Task: estimate the PBEsol result for Sn3Ge7 (tin germanide) in R3m, no. 160.
Answer: DOS near EF (about ±0.2 eV) 0.111 states/eV per atom

Q: What does r²SCAN give for Pd4PtAu5 intermetallic in P-1, no. 2?
A: The resistivity × MFP, worst axis is 15.2 ×10⁻¹⁶ Ω m².

Task: estimate the r2SCAN with spin–orbit coupling result for C16H18ClNO2S in P-1, no. 2.
Answer: spin splitting of the valence band 0.00 meV, valence-band spin-splitting constant 0.00 eV Å, conduction-band spin splitting Δc 0.00 meV and CB spin-splitting coefficient α 0.00 eV Å

Q: What does r²SCAN give for LaMgAg4Al2 intermetallic in R-3m, no. 166?
A: The lightness in the CIE L*a*b* color space is 79, the CIELAB a* is -1, the colour coordinate b* is 8 and the CIELAB chroma C* is 8.

Task: estimate the optB88-vdW result for Ca4BaTe5 (calcium barium telluride) in I4/mmm, no. 139 (cell parameters taken from Ca4PbTe5).
Answer: computed minimum direct band gap 1.217 eV

Task: estimate the r²SCAN result for TiV2SiC4 in P3m1 (on the lattice of TiMo2SiC4).
Answer: minimum optical phonon frequency ω_min at the Γ point (imaginary modes negative) 127.8 1/cm

Q: What does r²SCAN give for K2CdCr2O8·2H2O in P-1?
A: The average Bader volume of K is 19.1 Å^3, the average Bader volume of Cd is 14.5 Å^3, the average Bader volume of Cr is 7.3 Å^3, the average Bader volume of O is 17.3 Å^3 and the average Bader volume of H is 1.6 Å^3.

Q: What does PBEsol give for Co3Ga intermetallic in Fm-3m, no. 225?
A: The enthalpy of formation is -0.1 eV/atom.

Task: estimate the PBEsol result for W4Si3Ge5 in Imm2, no. 44.
Answer: aggregate compressional wave velocity VP 6.124 km s⁻¹, speed of sound (shear waves, polycrystal) 3.824 km s⁻¹ and elastic-constant Debye temperature TD 516.4 K

Q: What does r2SCAN+rVV10 give for the P63/mmc Ti(10-10)/Ibam V6Si5(010) interface?
A: The ideal work of separation is 4.88 J m⁻², the shortest film–substrate distance is 2.46 Å and the Φ(Ti) − Φ(V6Si5) is -0.735 eV.

Q: What does r²SCAN give for Ca2CuGa7 in P-4m2?
A: The reflectance at 450 nm is 61 %, the reflectance at 550 nm is 58 %, the reflectance at 633 nm is 57 % and the reflectance at 650 nm is 57 %.

Q: What does r2SCAN with HSE06 band edges give for the point defect C_N in ScGa3N4 (scandium gallium nitride) in Cm, no. 8 (Wyck. 2a, frac. coords. 0.31 0 0.3)?
A: The emission bandwidth at room temperature for electron capture by a center of charge 0 is 0.42 eV.

Q: What does r2SCAN+rVV10 give for Sc2Fe3Ru intermetallic in P63/mmc, no. 194?
A: The density is 6.63 g/cm^3, the E_hull (compound itself excluded from the hull) is 20 meV per atom, the energy of cohesion is 5.23 eV/atom and the DOS at the Fermi level is 0.43 per eV per atom.

Task: estimate the r²SCAN result for Pd5AgSb in P4/mmm.
Answer: 4d-projected local density of states at the Fermi level per eV per palladium atom 0.30, 4d-projected local density of states at the Fermi level per eV per silver atom 0.14, 5s-projected local density of states at the Fermi level per eV per antimony atom 0.10 and 5p-projected local density of states at the Fermi level per eV per antimony atom 0.46

Task: estimate the r2SCAN+rVV10 result for TlAgScCl6 (thallium silver scandium chloride) in C2, no. 5.
Answer: first-neighbor distance r(Sc–Cl) 2.42 Å, first-neighbor distance r(Ag–Cl) 2.47 Å and first-neighbor distance r(Tl–Cl) 3.08 Å

Q: What does r2SCAN+rVV10 with HSE06 band edges give for a Pm-3m FeNi3(111) contact on Cmc21 Si2N2O(010) (remark: this method failed a lab check: a barrier's change between two metals on one substrate)?
A: The n-type SBH is 4.02 eV and the p-type SBH is 2.63 eV.